Calculated properties

Within r2SCAN, diiron silicide (Fe2Si) (P-3m1) is found to have a heat capacity at 50 K and constant volume of 4.2 J/(mol K), a heat capacity at 100 K and constant volume of 24.9 J/(mol K), a heat capacity at 200 K and constant volume of 53.7 J/(mol K), a heat capacity at 298 K and constant volume of 63.9 J/(mol K), a heat capacity at 600 K and constant volume of 72.0 J/(mol K) and a heat capacity at 1000 K and constant volume of 73.8 J/(mol K). SnAu2Sr3 (P4/mmm) was studied in r2SCAN, where its energy above the hull (EAH) equals 68 meV atom⁻¹, its cohesive energy (E_coh) equals 3.33 eV per atom, its total density of states (TDOS) at E_F equals 0.53 per eV per atom, its unrenormalized Sommerfeld coefficient γ_0 equals 7.50 mJ/(mol K²), its ρ equals 7.32 g/cm^3 and its formation energy E_f calculated with spin–orbit coupling (SOC) equals -0.736 eV per atom. amorphous iron-tungsten-boron (73 at.% Fe, 5 at.% W and 22 at.% B) was studied in r2SCAN (remark: a learned potential made the glass), where its S_vib at T = 300 K equals 2.97 k_B per atom and its vibrational zero-point energy equals 50.4 meV atom⁻¹. Within PBEsol+DMFT, 1T-vanadium diselenide (VSe2) (+1.5% shear strain between [1-100] and [11-20]) is found to have a coefficient of the T-linear term in the electronic heat capacity of 12.021 mJ/(mol K²). amorphous As27Te73 was studied in r²SCAN+rVV10 (remark: a learned potential made the glass), where its S_vib at T = 300 K equals 5.89 k_B per atom and its vibrational zero-point energy equals 18.9 meV atom⁻¹. Within r²SCAN+rVV10, SiSeS (Cmmm) is found to have a heat capacity at 50 K and constant volume of 18.6 J/(mol K), a heat capacity at 100 K and constant volume of 35.4 J/(mol K), a heat capacity at 200 K and constant volume of 54.3 J/(mol K), a heat capacity at 298 K and constant volume of 63.3 J/(mol K), a heat capacity at 600 K and constant volume of 71.4 J/(mol K) and a heat capacity at 1000 K and constant volume of 73.5 J/(mol K). In2Zn3Te6 (R3) was studied in r²SCAN+rVV10, where its heat capacity at 50 K and constant volume equals 130 J/(mol K), its heat capacity at 100 K and constant volume equals 213 J/(mol K), its heat capacity at 200 K and constant volume equals 256 J/(mol K), its heat capacity at 298 K and constant volume equals 266 J/(mol K), its heat capacity at 600 K and constant volume equals 272 J/(mol K) and its heat capacity at 1000 K and constant volume equals 274 J/(mol K). When B2S3 (phase not stated) is measured, the heat capacity is 111.7 J/(mol K) (298 K). diboron trisulfide (B2S3) (P21/c) was studied in r²SCAN+rVV10, where its heat capacity at 50 K and constant volume equals 23.5 J/(mol K), its heat capacity at 100 K and constant volume equals 42.0 J/(mol K), its heat capacity at 200 K and constant volume equals 69.0 J/(mol K), its heat capacity at 298 K and constant volume equals 86.5 J/(mol K), its heat capacity at 600 K and constant volume equals 110.5 J/(mol K) and its heat capacity at 1000 K and constant volume equals 119.0 J/(mol K).